{"formula": "Sc₅TiAl₃", "sg": "#193", "xc": "DFT (r2SCAN)", "zz component of the Ti electric-field-gradient tensor in its principal axis system [×10²¹ V/m²]": -2.36, "EFG asymmetry parameter η at the Ti site": 0.05, "magnitude of CQ(Ti) [MHz]": 14.1, "highest Ti NQR frequency [MHz]": 3.02, "zz component of the Al electric-field-gradient tensor in its principal axis system [×10²¹ V/m²]": -0.90, "EFG asymmetry parameter η at the Al site": 0.68}
{"formula": "Ba₂CaAlSi₂", "sg": "#72", "xc": "DFT (r2SCAN)", "zz component of the Si electric-field-gradient tensor in its principal axis system [×10²¹ V/m²]": -3.20, "EFG asymmetry parameter η at the Si site": 0.38}
{"formula": "LaCoGe₂", "sg": "#63", "xc": "DFT (r2SCAN)", "zz component of the La electric-field-gradient tensor in its principal axis system [×10²¹ V/m²]": 3.24, "EFG asymmetry parameter η at the La site": 0.98, "magnitude of CQ(La) [MHz]": 16.1, "highest La NQR frequency [MHz]": 3.10, "zz component of the Co electric-field-gradient tensor in its principal axis system [×10²¹ V/m²]": -2.22, "EFG asymmetry parameter η at the Co site": 0.46}
{"formula": "NaTlOsBr₆", "sg": "#163", "xc": "r2SCAN+rVV10", "zz component of the Br electric-field-gradient tensor in its principal axis system [×10²¹ V/m²]": 38.0, "magnitude of CQ(Br) [MHz]": 283, "highest Br NQR frequency [MHz]": 143}
{"formula": "MgNiCoO₄", "sg": "#74", "xc": "r2SCAN+U", "zz component of the Mg electric-field-gradient tensor in its principal axis system [×10²¹ V/m²]": 0.89, "EFG asymmetry parameter η at the Mg site": 0.82, "magnitude of CQ(Mg) [MHz]": 4.30, "highest Mg NQR frequency [MHz]": 1.17, "zz component of the Ni electric-field-gradient tensor in its principal axis system [×10²¹ V/m²]": -7.97, "EFG asymmetry parameter η at the Ni site": 0.19}
{"formula": "NiIrO4", "sg": "Cmmm", "xc": "r2SCAN+U", "zz component of the Ni electric-field-gradient tensor in its principal axis system [×10²¹ V/m²]": 0.51, "magnitude of CQ(Ni) [MHz]": 1.99, "highest Ni NQR frequency [MHz]": 1.02}
{"formula": "LiTl3Ga2I6", "sg": "C2/m", "xc": "r2SCAN+rVV10", "zz component of the Li electric-field-gradient tensor in its principal axis system [×10²¹ V/m²]": 0.025, "EFG asymmetry parameter η at the Li site": 0.19, "magnitude of CQ(Li) [MHz]": 0.024, "highest Li NQR frequency [MHz]": 0.012, "zz component of the Ga electric-field-gradient tensor in its principal axis system [×10²¹ V/m²]": 0.45, "EFG asymmetry parameter η at the Ga site": 0.50}
{"formula": "Ta4Cr3Mn", "sg": "P4/mmm", "xc": "DFT (r2SCAN)", "zz component of the Mn electric-field-gradient tensor in its principal axis system [×10²¹ V/m²]": -1.37, "EFG asymmetry parameter η at the Mn site": 0.00, "magnitude of CQ(Mn) [MHz]": 11.0, "highest Mn NQR frequency [MHz]": 3.29}
{"formula": "CsAuSnS3", "sg": "C2/m", "xc": "r2SCAN+rVV10", "zz component of the Cs electric-field-gradient tensor in its principal axis system [×10²¹ V/m²]": 6.22, "EFG asymmetry parameter η at the Cs site": 0.11, "magnitude of CQ(Cs) [MHz]": 0.516, "highest Cs NQR frequency [MHz]": 0.110, "zz component of the Sn electric-field-gradient tensor in its principal axis system [×10²¹ V/m²]": 13.7, "EFG asymmetry parameter η at the Sn site": 0.76}
{"formula": "Ta2Fe3Al", "sg": "P63/mmc", "xc": "DFT (r2SCAN)", "zz component of the Al electric-field-gradient tensor in its principal axis system [×10²¹ V/m²]": -1.50, "EFG asymmetry parameter η at the Al site": 0.00, "magnitude of CQ(Al) [MHz]": 5.31, "highest Al NQR frequency [MHz]": 1.59}
{"formula": "RuI₂Cl", "sg": "#38", "xc": "r2SCAN+rVV10", "zz component of the Ru electric-field-gradient tensor in its principal axis system [×10²¹ V/m²]": 15.3, "EFG asymmetry parameter η at the Ru site": 0.07, "magnitude of CQ(Ru) [MHz]": 170, "highest Ru NQR frequency [MHz]": 50.8, "zz component of the Cl electric-field-gradient tensor in its principal axis system [×10²¹ V/m²]": -20.3, "EFG asymmetry parameter η at the Cl site": 0.09}
{"formula": "Cs₂In₆Ge₃Te₁₄", "sg": "#164", "xc": "r2SCAN+rVV10", "zz component of the Cs electric-field-gradient tensor in its principal axis system [×10²¹ V/m²]": 2.21, "EFG asymmetry parameter η at the Cs site": 0.00, "magnitude of CQ(Cs) [MHz]": 0.183, "highest Cs NQR frequency [MHz]": 0.039, "zz component of the In electric-field-gradient tensor in its principal axis system [×10²¹ V/m²]": 4.31, "EFG asymmetry parameter η at the In site": 0.01}
{"formula": "Mg₅VRh₆", "sg": "#65", "xc": "DFT (r2SCAN)", "zz component of the V electric-field-gradient tensor in its principal axis system [×10²¹ V/m²]": 0.61, "EFG asymmetry parameter η at the V site": 0.21, "magnitude of CQ(V) [MHz]": 0.764, "highest V NQR frequency [MHz]": 0.163}
{"formula": "Rh₃Ir₃Pt", "sg": "#148", "xc": "DFT (r2SCAN)", "zz component of the Rh electric-field-gradient tensor in its principal axis system [×10²¹ V/m²]": 1.68, "EFG asymmetry parameter η at the Rh site": 0.49}
{"formula": "CsKPbSe₂", "sg": "#12", "xc": "r2SCAN+rVV10", "zz component of the Cs electric-field-gradient tensor in its principal axis system [×10²¹ V/m²]": -8.17, "EFG asymmetry parameter η at the Cs site": 0.61, "magnitude of CQ(Cs) [MHz]": 0.678, "highest Cs NQR frequency [MHz]": 0.140, "zz component of the K electric-field-gradient tensor in its principal axis system [×10²¹ V/m²]": 2.47, "EFG asymmetry parameter η at the K site": 0.25}
{"formula": "Ba2SrWO6", "sg": "P21/c", "xc": "DFT (r2SCAN)", "zz component of the Ba electric-field-gradient tensor in its principal axis system [×10²¹ V/m²]": -6.53, "EFG asymmetry parameter η at the Ba site": 0.31, "magnitude of CQ(Ba) [MHz]": 37.2, "highest Ba NQR frequency [MHz]": 18.9, "zz component of the Sr electric-field-gradient tensor in its principal axis system [×10²¹ V/m²]": -1.90, "EFG asymmetry parameter η at the Sr site": 0.71}
{"formula": "HfIr6Zn5", "sg": "Cmmm", "xc": "DFT (r2SCAN)", "zz component of the Hf electric-field-gradient tensor in its principal axis system [×10²¹ V/m²]": 1.45, "magnitude of CQ(Hf) [MHz]": 118, "highest Hf NQR frequency [MHz]": 25.0}
{"formula": "C₂H₄N₈O₂Rb₂", "sg": "#14", "xc": "r2SCAN+rVV10", "zz component of the O electric-field-gradient tensor in its principal axis system [×10²¹ V/m²]": -13.1, "EFG asymmetry parameter η at the O site": 0.78, "magnitude of CQ(O) [MHz]": 8.13, "highest O NQR frequency [MHz]": 2.23}
{"formula": "CaIr₂Si₂", "sg": "#129", "xc": "DFT (r2SCAN)", "zz component of the Ca electric-field-gradient tensor in its principal axis system [×10²¹ V/m²]": 1.17, "EFG asymmetry parameter η at the Ca site": 0.00, "magnitude of CQ(Ca) [MHz]": 1.16, "highest Ca NQR frequency [MHz]": 0.248}
{"formula": "Ag3ZnAl3", "sg": "R3m", "xc": "DFT (r2SCAN)", "zz component of the Ag electric-field-gradient tensor in its principal axis system [×10²¹ V/m²]": 2.81, "EFG asymmetry parameter η at the Ag site": 0.41, "zz component of the Zn electric-field-gradient tensor in its principal axis system [×10²¹ V/m²]": 4.09, "EFG asymmetry parameter η at the Zn site": 0.00, "magnitude of CQ(Zn) [MHz]": 12.1, "highest Zn NQR frequency [MHz]": 3.62}
{"formula": "SrYCuSe₂S", "sg": "#63", "xc": "DFT (r2SCAN)", "zz component of the Cu electric-field-gradient tensor in its principal axis system [×10²¹ V/m²]": -0.27, "EFG asymmetry parameter η at the Cu site": 0.26, "magnitude of CQ(Cu) [MHz]": 1.41, "highest Cu NQR frequency [MHz]": 0.714, "zz component of the Se electric-field-gradient tensor in its principal axis system [×10²¹ V/m²]": 8.88, "EFG asymmetry parameter η at the Se site": 0.18}
{"formula": "Ce₂N₂S", "sg": "#164", "xc": "DFT (r2SCAN)", "zz component of the Ce electric-field-gradient tensor in its principal axis system [×10²¹ V/m²]": 1.74, "EFG asymmetry parameter η at the Ce site": 0.00, "zz component of the N electric-field-gradient tensor in its principal axis system [×10²¹ V/m²]": -0.30, "EFG asymmetry parameter η at the N site": 0.00, "magnitude of CQ(N) [MHz]": 0.147, "highest N NQR frequency [MHz]": 0.111}
{"formula": "RhSbSe", "sg": "#31", "xc": "DFT (r2SCAN)", "zz component of the Se electric-field-gradient tensor in its principal axis system [×10²¹ V/m²]": -13.4, "EFG asymmetry parameter η at the Se site": 0.82}
{"formula": "antiperovskite Mn₃SnN", "xc": "DFT (r2SCAN)", "zz component of the Mn electric-field-gradient tensor in its principal axis system [×10²¹ V/m²]": -6.50, "EFG asymmetry parameter η at the Mn site": 0.29, "magnitude of CQ(Mn) [MHz]": 51.9, "highest Mn NQR frequency [MHz]": 15.3, "zz component of the Sn electric-field-gradient tensor in its principal axis system [×10²¹ V/m²]": 4.65, "EFG asymmetry parameter η at the Sn site": 0.00}